DFT (r2SCAN) run on orthorhombic V6Cr5Ge (vanadium chromium germanide) (No. 71) finished: average V Bader charge = 0.52 e, average Cr Bader charge = -0.38 e, average Ge Bader charge = -1.25 e
DFT (r2SCAN) run on tetragonal Ra3Hf2O7 (radium hafnium oxide) (No. 139) finished: average Ra Bader charge = 1.59 e, average Hf Bader charge = 2.66 e, average O Bader charge = -1.44 e
DFT (r2SCAN) run on trigonal K3NaBe2F8 (potassium sodium beryllium fluoride) (No. 164) finished: average K Bader charge = 0.90 e, average Na Bader charge = 0.90 e, average Be Bader charge = 1.78 e, average F Bader charge = -0.90 e
r2SCAN+rVV10 run on RbTl2CeI8 (P-1) finished: average Rb Bader charge = 0.87 e, average Tl Bader charge = 0.63 e, average Ce Bader charge = 1.85 e, average I Bader charge = -0.50 e